Compound; Symmetry; Functional; Total magnetization per formula unit [μ_B]
ZnGaAlTiN₄; Pc; DFT-r2SCAN; 0.00